Simulation summary

orthorhombic Ce2Cu2AlGa5 (No. 38) by PET-OMat-S (machine-learned potential) => unit cell volume 375.8 Å³, number of formula units Z 2, volume per atom 18.79 Å³
hexagonal Ca9Mg4Ni (No. 194) by r²SCAN => cell volume 920.9 Å³, number of formula units Z 2, volume per atom 32.89 Å³
B1 BaSe by PET-OMat-S (machine-learned potential) => volume of the unit cell 299.1 Å³, number of atoms in the cell 8
MgY2Pd3 (P4/mmm) by GGA-PBEsol => volume of the conventional unit cell (Z = 1) 114.8 Å³
tetragonal CoNi6Cu (No. 123) by MACE-MPA-0 (machine-learned potential) => volume of the conventional unit cell 88.54 Å³, number of atoms in the cell 8
TiWAl2 (Cmmm) by EAM (force field) => volume of the unit cell 139.2 Å³, number of formula units Z 2
monoclinic Ba3Fe2Si4O14 (No. 5) by PBE+U => cell volume V (Z = 2) 638.0 Å³
Ni4Zn6Si2H (Fd-3m) by r²SCAN => unit-cell volume (Z = 8) 1223 Å³